{"formula": "Cu2CdSiSe3S", "sg": "Cm, no. 8", "xc": "r2SCAN", "elastic constant (C44) [GPa]": 36.6, "elastic constant (C55) [GPa]": 37.5, "elastic constant (C66) [GPa]": 17.3, "elastic constant (C15) [GPa]": -0.7, "elastic constant (C25) [GPa]": 0.0, "elastic constant (C35) [GPa]": -1.0}
{"formula": "cesium silver indium chloride double perovskite", "sg": "Fm-3m, no. 225", "xc": "r2SCAN+rVV10", "elastic constant (C11) [GPa]": 56.6, "elastic constant (C12) [GPa]": 23.1, "elastic constant (C44) [GPa]": 12.8}